Q: What does r2SCAN+rVV10 give for InBiSe2 (R3m, #160)?
A: The absolute value of eQV_zz/h at the indium nucleus is 65.7 MHz and the highest ν_NQR(In) is 10.9 MHz.

Task: estimate the G0W0+BSE result for CaSrBr4 (Cmmm, #65).
Answer: lowest direct exciton binding energy 0.777 eV and index of refraction n at a wavelength of 589 nm accounting for electron-hole attraction 1.767

Task: estimate the HSE06 hybrid DFT result for GaZnCu2Te4 (I-4, #82) (-1% strain applied along the [100] axis).
Answer: calculated Eg 0.00 eV

Q: What does r2SCAN+rVV10 give for the (10-1) surface of VPo2 (C2/m) (remark: perhaps lowered by a distortion)?
A: The surface energy γ is 0.54 J m⁻².

Task: estimate the r2SCAN+rVV10 result for amorphous SiAlZrON (21.9 at.% Si, 13.7 at.% Al, 3.5 at.% Zr, 40.2 at.% O and 20.7 at.% N) (remark: a learned potential made the glass).
Answer: electronic dielectric constant εel 3.24 and static dielectric constant κ 8.37

Q: What does r2SCAN+D3(BJ)-ATM give for Ti2BN (Cmcm)?
A: The electronic DOS in a window of about ±0.2 eV centered on the Fermi energy is 0.350 states/eV per atom.

Task: estimate the r2SCAN+rVV10 shifted to the HSE06 gap result for Al2SbAs (P-4m2, #115).
Answer: ordinary refractive index at 589 nm 3.36 and refractive index at 589 nm for light polarized along c 3.39

Q: What does r2SCAN meta-GGA give for HoMoO4Br (P-1)?
A: The low-frequency dielectric constant is 10.1.

Task: estimate the r2SCAN meta-GGA result for AuCu4U (F-43m, #216).
Answer: bare plasma frequency ωpl 1.43 eV, rms electron group velocity at EF 1.60 ×10⁵ m/s and ρλ 44.5 ×10⁻¹⁶ Ω m²

Q: What does r2SCAN+rVV10 give for Tl2Zr3B4 (P-3m1, #164)?
A: The ρ is 9.07 g cm⁻³, the E_compound − E_competing phases is 81 meV per atom, the cohesive energy of the solid is 6.01 eV/atom and the electronic density of states at the Fermi level N(EF) is 0.43 per eV per atom.

Q: What does TM give for TiZrSi2 (Pmc21, #26)?
A: The average volume per atom is 16.1 Å³/atom.

Task: estimate the r2SCAN+rVV10 result for monolayer ZrS2 on NiAl(110).
Answer: unrelaxed W_sep 0.897 J m⁻², vertical distance between the monolayer and the surface 2.244 Å, work function Φ of the contact 4.904 eV and vacuum level change (sheet-covered minus bare surface) 0.273 eV

Q: What does HSE06 hybrid DFT give for Nb2W2Ta (I4/mmm, #139)?
A: The electronic DOS in a window of about ±0.2 eV centered on the Fermi energy is 0.794 states/eV per atom.

Task: estimate the r2SCAN+SOC result for Bi3SeCl7 (P3m1).
Answer: spin splitting ΔEVB 79 meV, magnitude of the conduction-band spin splitting 10 meV and spin-splitting parameter α of the conduction band 0.27 eV Å

Q: What does r2SCAN meta-GGA give for LiUO2(BO3) (P21/c)?
A: The 1D u_rms(Li) at 298 K is 0.121 Å, the 1D u_rms(U) at 298 K is 0.075 Å, the 1D u_rms(B) at 298 K is 0.084 Å and the 1D u_rms(O) at 298 K is 0.107 Å.

Task: estimate the GGA-PBEsol result for MgH2 (Pnma) (remark: without LO-TO splitting).
Answer: highest-frequency Γ mode without LO–TO splitting 1240 cm-1

Q: What does r2SCAN meta-GGA give for Sr3MoN4 (C2/c)?
A: The bulk/shear modulus ratio is 2.46, the longitudinal acoustic velocity is 4.99 km s⁻¹, the transverse speed of sound is 2.56 km s⁻¹, the average speed of sound is 2.87 km s⁻¹, the Debye temperature θD is 321 K and the κL,min is 0.80 W m-1 K-1.

Task: estimate the strained cells' levels (r2SCAN, without spin-orbit coupling) result for CaCo2O4 (Pnma).
Answer: electron deformation potential 3.0 eV

Task: estimate the r2SCAN+rVV10 with HSE06 band edges result for a C dopant on a Bi site (CBi) in Bi2MgBa2 (Cmc21, #36) (crystallographic site 4a located at 0, 0.17, 0.73).
Answer: number of unpaired electrons per defect of charge 0 1 and number of unpaired electrons per defect of charge -1 0.00

Task: estimate the r2SCAN+rVV10 result for Ti(0001) on TaN-ended Ta2N(10−11) (ε-Fe2N structure).
Answer: interface distance d_int 1.37 Å

Task: estimate the r2SCAN meta-GGA result for chalcopyrite zinc tin diarsenide (I-42d, #122) ((001) plane strained biaxially by -1%).
Answer: lowest optical-branch frequency at the BZ center (negative for an imaginary mode) 65.00 cm-1

Q: What does r2SCAN meta-GGA give for AlZnFe6 (Amm2, #38)?
A: The d ln M/d ln V is 0.60.

Q: What does r2SCAN+rVV10 give for a neutral S vacancy (VS) in Bi2Se2S (R-3m, #166) (sulfur-rich environment)?
A: The unrelaxed defect formation energy is 2.32 eV and the change in net magnetisation is 0.0 Bohr magnetons.

Q: What does r2SCAN and r2SCAN+rVV10 give for ZnCd3Te4 (I-42m, #121)?
A: The highest longitudinal-optic (LO) polar mode frequency is 187 cm-1.

Q: What does r2SCAN meta-GGA give for IrRhCaAs2 (I-4m2, #119)?
A: The absorptive part of the interband relative permittivity at 0.5 eV is 54, the absorptive part of the interband relative permittivity at 0.75 eV is 36, the absorptive part of the interband relative permittivity at 1 eV is 20, the absorptive part of the interband relative permittivity at 1.25 eV is 14, the absorptive part of the interband relative permittivity at 1.5 eV is 14 and the absorptive part of the interband relative permittivity at 2 eV is 14.

Q: What does r2SCAN meta-GGA give for Y3Au2Ge4 (C2/m)?
A: The elastic stiffness constant C44 is 40.1 GPa, the elastic stiffness constant C55 is 44.7 GPa, the elastic stiffness constant C66 is 53.8 GPa, the elastic stiffness constant C15 is -13.8 GPa, the elastic stiffness constant C25 is -14.2 GPa and the elastic stiffness constant C35 is -32.1 GPa.

Q: What does r2SCAN with HSE06 band edges give for interstitial H in Au3ScO6 (P-1) (remark: further charges may be stable)?
A: The number of unpaired electrons per defect of charge +1 is 0.00 and the number of unpaired electrons per defect of charge 0 is 1.

Q: What does r2SCAN meta-GGA give for the (001) face of PdY2 (Pnma, #62) (Y termination above YPd)?
A: The change in distance of the outermost Y atoms from the slab midplane on relaxation is -0.04 Å.

Q: What does r2SCAN meta-GGA give for Ga4Zn2Sc3 (C2/m, #12)?
A: The N(EF) is 0.47 per eV per atom.

Q: What does GGA-PBEsol give for Ga4P3As (P3m1, #156) ((11-20) plane strained biaxially by -0.5%) (remark: doubtful)?
A: The mean electronic dielectric constant ε∞ is 10.89 and the polarization-averaged long-wavelength refractive index is 3.299.

Task: estimate the r2SCAN meta-GGA result for La2Ru2Sn (C2/c).
Answer: elastic stiffness constant C46 4.3 GPa

Q: What does PET-OMAD-S (machine-learned potential) give for Sc3LiIn3Si2 (P-62m)?
A: The G_VRH is 41.76 GPa, the VRH-averaged elastic modulus E is 106.2 GPa, the elastic stiffness c11 is 130.6 GPa, the elastic stiffness c12 is 54.58 GPa, the elastic stiffness c13 is 56.08 GPa and the elastic stiffness c33 is 105.3 GPa.